compound & space group & case & theory & remark & result \\
\hline
Y₆GaTe₅ & C2/m & (1 0 1̄) surface, outermost layer Y, subsurface Y₄GaTe₅ & r²SCAN+rVV10 & - & Δz of surface Y (positive away from the slab center) -0.50 Å \\
MnAl2Si & P63/mmc & (10-11) surface, ending in Al over AlSi & r2SCAN meta-GGA & - & Δz of surface Al (positive away from the slab center) -0.05 Å \\
SnB₅O₇F₃ & Cmc2₁ & (0 1 0) surface, outermost layer 2 F, subsurface F & r2SCAN meta-GGA & - & Δz of surface F (positive away from the slab center) -0.21 Å \\
Ir₃Si₂ & P3̄m1 & (0001) surface, outermost layer Ir, subsurface Si & r2SCAN meta-GGA & - & Δz of surface Ir (positive away from the slab center) -0.19 Å \\
kukharenkoite-(La) (Ba₂La(CO₃)₃F) & - & (0 0 1) surface, outermost layer BaF, subsurface 2 O & r2SCAN meta-GGA & - & Δz of surface Ba (positive away from the slab center) -0.26 Å; Δz of surface F (positive away from the slab center) -0.11 Å \\
KMnF₄·H₂O & C2/c & (1 0 1) surface, outermost layer K, subsurface FH & r²SCAN+U & - & Δz of surface K (positive away from the slab center) -0.24 Å \\
BiTe₂Br₄ & P1̄ & (1̄ 1 1) surface, outermost layer Br, subsurface Br and Br & r²SCAN+rVV10 & - & Δz of surface Br (positive away from the slab center) -0.09 Å \\
KNaTeO3·3H2O & P31c & (10-10) surface, ending in 2 O over H & r2SCAN meta-GGA & - & Δz of surface O (positive away from the slab center) 0.03 Å \\
Ta4Nb3 & R-3m & (0001) surface, ending in Nb over Ta, Ta, Nb and Ta & r2SCAN meta-GGA & - & Δz of surface Nb (positive away from the slab center) -0.33 Å \\
Ba₃MnSb₂O₉ & C2/c & (1 1 0) surface, outermost layer a half-occupied layer of Ba₂Mn₂, subsurface O & r²SCAN+U & - & Δz of surface Ba (positive away from the slab center) -0.11 Å; Δz of surface Mn (positive away from the slab center) -0.45 Å \\
SrCaCu₂As₂ & P3̄m1 & (0001) surface, outermost layer a half-occupied layer of Ca, subsurface CuAs & r2SCAN meta-GGA & The ionisation energy lies outside the usual range, so it may be wrong & Δz of surface Ca (positive away from the slab center) -0.40 Å \\
cesium sodium hexacyanocobaltate(III) & P2₁/c & (0 1 0) surface, outermost layer N, subsurface N, C and C & r2SCAN meta-GGA & - & Δz of surface N (positive away from the slab center) -0.05 Å \\
Hg₄TeSe₃ & Pmn2₁ & (1 1 0) surface, outermost layer HgTe, subsurface HgSe & r²SCAN+rVV10 & - & Δz of surface Hg (positive away from the slab center) -0.66 Å; Δz of surface Te (positive away from the slab center) 0.26 Å \\
HfCuSi & Pnma & (0 0 1) surface, outermost layer Cu, subsurface Si & r2SCAN meta-GGA & - & Δz of surface Cu (positive away from the slab center) -0.08 Å \\
Ti₃C₂O & C2/m & (1 0 1̄) surface, outermost layer Ti₃C₂O, subsurface Ti₃C₂O & r2SCAN meta-GGA & - & Δz of surface O (positive away from the slab center) -0.01 Å; Δz of surface C (positive away from the slab center) 0.04 Å \\
HZO & I4₁/a & (0 0 1) surface, outermost layer 2 O, subsurface HfZr & r2SCAN meta-GGA & - & Δz of surface O (positive away from the slab center) -0.06 Å \\
CoPt₃O₆ & Cmmm & (0 2 1) surface, outermost layer 2 O, subsurface O & r²SCAN+U & - & Δz of surface O (positive away from the slab center) 0.02 Å \\
LiPd₂Tl & I4/mmm & (1 0 1) surface, outermost layer a half-occupied layer of Li, subsurface Pd & r2SCAN meta-GGA & - & Δz of surface Li (positive away from the slab center) -0.12 Å \\
La3Au4Ge4 & Immm & (121) surface, ending in Au over Ge & r2SCAN meta-GGA & - & Δz of surface Au (positive away from the slab center) -0.20 Å \\
Mn₂TaSe₆ & C2/m & (4 0 1̄) surface, outermost layer Se (out of MnSe), subsurface Mn (out of MnSe) and Se & r²SCAN+rVV10 & - & Δz of surface Se (positive away from the slab center) -0.08 Å \\
Ca2SiSe4 & Pnma & (100) surface, ending in Ca over 2 Se & r²SCAN+rVV10 & - & Δz of surface Ca (positive away from the slab center) -0.54 Å \\
PdAuZn₂ & P4/mmm & (1 1 0) surface, outermost layer PdAuZn₂, subsurface PdAuZn₂ & r2SCAN meta-GGA & - & Δz of surface Pd (positive away from the slab center) -0.13 Å; Δz of surface Au (positive away from the slab center) 0.01 Å; Δz of surface Zn (positive away from the slab center) 0.05 Å \\
jeppeite (potassium hexatitanate) & - & (0 1 0) surface, outermost layer K₂Ti₆O₁₃, subsurface K₂Ti₆O₁₃ & r2SCAN meta-GGA & - & Δz of surface K (positive away from the slab center) 0.01 Å; Δz of surface Ti (positive away from the slab center) -0.09 Å \\
SrSi6N8 & Imm2 & (010) surface, ending in 2 N over N & r2SCAN meta-GGA & - & Δz of surface N (positive away from the slab center) -0.11 Å \\